Calculated properties

Formula  Method  Remark  Unrelaxed separation energy per unit area [J/m2]  Vertical distance between the monolayer and the surface [Å]  Work function Φ of the contact [eV]  Vacuum-level shift ΔE_vac upon sheet adsorption [eV]
monolayer MoSSe (S side down) on Ti3C2Cl2  r2SCAN+rVV10  -  0.289  3.251  4.535  -0.520
single-layer gallium telluride in contact with scandium(0001)  r2SCAN+rVV10  the sheet didn't stay whole  2.86  2.32  3.52  0.911
single-layer phosphorene in contact with ruthenium(0001)  r2SCAN+rVV10  the sheet didn't stay whole  3.66  1.98  5.15  -0.664
single-layer germanium monosulfide in contact with PtTe  r2SCAN+rVV10  -  0.353  3.22  4.761  -0.011
single-layer platinum disulfide in contact with molybdenum(100)  r2SCAN+rVV10  the sheet didn't stay whole  3.944  1.883  3.916  1.634
single-layer tungsten disulfide in contact with Ti₃C₂Cl₂  r2SCAN+rVV10  -  0.305  3.202  4.532  0.136
single-layer WSi₂N₄ in contact with scandium(10-10)  r2SCAN+rVV10  -  0.380  2.657  3.662  -0.745
single-layer gallium telluride in contact with palladium(111)  r2SCAN+rVV10  -  1.451  2.352  5.371  -0.899